First-principles data

formula & symmetry & system & theory & remark & result \\
\hline
Pd₃Sn₄Sr₂Zn & P4̄m2, tetragonal & - & r2SCAN & - & formation energy from the elements -0.66 eV atom⁻¹ \\
alumina & - & vacancy-mediated C diffusion on the O sublattice, corundum, 2- charge state & HSE06 & At the highest saddle the closed shell isn't the lowest electronic state; this method missed its lab check & migration energy E_m for 3D transport 5.13 eV \\
Mg3Cd3In & R3 & - & r2SCAN & - & current spin polarization (I_maj − I_min)/(I_maj + I_min) 0.00 %; lowest Drude plasma frequency in any crystal direction 7.08 eV; maximum plasma frequency over all directions 7.10 eV; product of bulk resistivity and electron mean free path 11.3 10⁻¹⁶ Ω m²; best-axis resistivity scaling figure of merit ρ_0 × λ 11.3 10⁻¹⁶ Ω m²; ρλ along the worst axis 11.3 10⁻¹⁶ Ω m² \\
Ba₂O₆TeZn & Fm3̄m, cubic & - & r2SCAN & - & formation energy from the elements -2.21 eV atom⁻¹ \\
Ge₄InLa₂Rh₃ & P4̄m2, tetragonal & - & r2SCAN & - & indium 5s occupation number per atom 1.0; band center ε_5s − E_F of occupied In states -6.70 eV; indium 5p occupation number per atom 2.0; band center ε_5p − E_F of occupied In states -4.05 eV; germanium 4s occupation number per atom 1.3; band center ε_4s − E_F of occupied Ge states -8.93 eV \\
Cu₂MgSnTe₄ & I4̄, tetragonal & Mg vacancy (V_Mg), under the most favorable growth conditions for the defect & r²SCAN+rVV10 with HSE06 band edges & further charges may be stable & formation energy with the Fermi level at midgap 0.92 eV \\
Bi₂Se₄Sr & Cmcm, orthorhombic & - & r²SCAN+rVV10 & - & formation energy from the elements -0.97 eV atom⁻¹ \\
CeCoGeH & P4/nmm, tetragonal & (110)-plane biaxial strain: -0.8% & PBEsol & - & E_strained − E_unstrained 1.426 meV per atom; mean in-plane normal stress in the tension-positive convention -1.753 GPa \\